* Pt₆TiSi₂ in P6̄: PET-OMat-S (machine-learned potential) unit cell volume 136.8 Å³, number of formula units Z 1
* MgLa₆Ga in P4/mmm: r2SCAN volume of the unit cell (8 atoms) 255.4 Å³
* Pd₂GeSi in Pmm2: PBE unit cell volume 67.47 Å³, number of formula units Z 1
* Ta2MnRu in Fm-3m: PBEsol cell volume V 235.3 Å³, number of atoms in the cell 16, volume per atom 14.70 Å³
* Hf₂Ni₄ZnAl in P3̄m1: optB88-vdW cell volume (Z = 1) 114.9 Å³, volume per atom 14.36 Å³
* La5ZnPb3 in P63/mcm: r2SCAN unit cell volume 583.6 Å³, number of formula units Z 2, volume per atom 32.42 Å³
* Sr₁₀Al₄Si₆O in Immm: r2SCAN conventional cell volume (42 atoms) 1189 Å³
* Sb₂TeS₂O₁₄ in C2/m: r2SCAN+rVV10 volume of the unit cell 517.6 Å³, number of atoms in the cell 38
* CrTaO₄ in C2/m: r2SCAN+U conventional cell volume (24 atoms) 299.8 Å³
* TlPbI₃ in Pm3̄m: PBE volume of the unit cell 255.6 Å³, number of atoms in the cell 5
* Hg₂ZnS₂Se in P3m1: PET-OMAD-S (machine-learned potential) unit-cell volume 145.5 Å³, number of formula units Z 1
* CaMo₂O₅ in P2₁/m: PBEsol (remark: doubtful: it relaxed to a cell whose proportions differ from the given one's by over 8%) unit-cell volume 203.8 Å³, number of atoms in the cell 16, volume per atom 12.74 Å³